Calculated properties

When CoOsAl2 [P4/mmm] is calculated with PET-OMAD-S (machine-learned potential), the transverse wave speed c$_T$ in a polycrystalline solid is 3.432 km/s and the Debye temperature from elastic wave velocities is 489.8 K.